Q: What does PBEsol give for a neutral Nb interstitial in Li2BaNb2O7 (space group I4/mmm) (24-atom cell)?
A: The maximum host-atom displacement Δr_max is 2.523 Å.

Task: estimate the PBEsol result for a neutral Ge vacancy (next to 4 Si) in GeSi2 (space group Fmmm) (60-atom cell).
Answer: maximum host-atom displacement Δr_max 1.486 Å

Task: estimate the r2SCAN result for neutral interstitial B in Sc2AlSi2 (space group P4/mbm, tetragonal) (30-atom cell).
Answer: maximum host-atom displacement Δr_max 0.079 Å

Task: estimate the r2SCAN result for neutral interstitial Cu in InGa3As4 (space group Pmm2, orthorhombic) (32-atom cell).
Answer: maximum host-atom displacement Δr_max 0.057 Å

Q: What does r2SCAN give for neutral interstitial F in La2CdZnAs2O2 (space group P-4m2, tetragonal) (32-atom cell) (remark: doubtful: the cell, or its vacuum, may be too small for this result)?
A: The maximum host-atom displacement Δr_max is 0.606 Å.

Task: estimate the r2SCAN result for a neutral native Mg interstitial in KNaMg2P2 (space group P4mm, tetragonal) (24-atom cell).
Answer: maximum host-atom displacement Δr_max 1.736 Å

Q: What does r2SCAN give for a neutral Ga-site vacancy (4-fold site) in Ga2NAs (space group R3m, rhombohedral) (28-atom cell)?
A: The maximum host-atom displacement Δr_max is 0.452 Å.